Simulation summary

CdS6I2 (C2/m); r2SCAN+rVV10 shifted to the HSE06 gap; refractive index at 589 nm nearly normal to the ab plane 2.28; n(589 nm) at 7° from the a axis 2.51; nb(589 nm) 2.63
MoSi2-type Au2Al (I4/mmm), (110) surface, slab: large; RPBE; oxygen adsorption energy calculated with the RPBE functional 0.55 eV